Calculated properties

DFT (LDA) predicts that BHf₅N₄ (I4/m) (compare: mixture) has a V0 (LDA) of 11.55 Å3/atom and an E_form calculated within the LDA of -1.856 eV per atom.